Task: estimate the r²SCAN+U+rVV10 result for Mg$_{2}$NiI$_{6}$ (P$\bar{3}$1m, #162).
Answer: distance to the next valence band of its spin 0.00 eV

Task: estimate the r²SCAN result for PtCu3 (I4/mmm).
Answer: plasma frequency 6.57 eV, rms Fermi velocity 8.22 ×10⁵ m/s, resistivity times mean free path 9.57 ×10⁻¹⁶ Ω m², lowest plasma frequency 6.46 eV, highest plasma frequency 6.79 eV and resistivity times mean free path along best axis 8.54 ×10⁻¹⁶ Ω m²

Q: What does HSE06+SOC give for conduction electrons in cubic double perovskite strontium zinc tungstate?
A: The Seebeck coefficient at 300 K (doping 1e+18 per cm³) is -722 μV/K, the Seebeck coefficient at 300 K (doping 1e+19 per cm³) is -524 μV/K, the Seebeck coefficient at 300 K (doping 1e+20 per cm³) is -328 μV/K and the Seebeck coefficient at 300 K (doping 1e+21 per cm³) is -149 μV/K.

Task: estimate the r²SCAN result for Li$_{2}$InSn (Pmmn, #59).
Answer: states at Fermi level with spin-orbit coupling 0.22 per eV per atom

Task: estimate the PET-OMat-S (machine-learned potential) result for BaCu$_{3}$O$_{4}$ (Cmmm, #65) ((010) in-plane biaxial strain of +1%).
Answer: lowest optical phonon at the zone centre (negative if imaginary) 95.06 cm⁻¹

Q: What does r²SCAN+rVV10 give for Fm$\bar{3}$m TaN(100)/Aem2 Ta$_{3}$S$_{2}$(010)?
A: The work of separation is 1.07 J/m², the shortest distance across is 2.53 Å and the contact potential is -1.85 eV.

Q: What does r²SCAN+rVV10 give for TlPbInBr6 (P-31c)?
A: The electron density of states mass is 3.1 m_e, the effective density of conduction states at 300 K is 1.4e+20 per cm³, the distance to the next conduction band is 0.00 eV, the hole mass is 1.2 m_e, the hole density of states mass is 1.2 m_e and the effective density of valence states at 300 K is 3.2e+19 per cm³.

Task: estimate the r²SCAN result for a dilute Hf impurity in strontium gold nitride Sr₂AuN (Cmcm) (remark: it replaces Sr; with a chemical potential of -0.72 eV for the replaced atom).
Answer: heat of solution from its element -4.90 eV